Calculated properties

LaGaN (space group R-3m), (10-11) surface plane, terminated by Ga over N / DFT-r2SCAN / E_surf: 1.12 J/m^2
Zr₂Ni₃Si (space group P6₃/mmc), (21-30) surface plane, nonmagnetic calculation / DFT-PBEsol / E_surf: 2.35 J/m^2
Sc2CoSiGe (space group C2/m), (001) surface, 8.3 Å film / MACE-MPA-0 (machine-learned potential) / E_surf: 1.19 J/m^2
Zr₃InC (space group C2/m), (110) surface plane, d_slab = 8.4 Å / DFT-r2SCAN / E_surf: 1.80 J/m^2